[HSE06] Ni5Co (#187): formation energy = -0.05 eV/atom
[r2SCAN] CuAgSr2O4 (#123): formation energy = -1.81 eV/atom
[optB86b-vdW] half-Heusler NiDySb: formation energy = -0.93 eV/atom
[r2SCAN] Co5LaGe3 (#63): formation energy = -0.28 eV/atom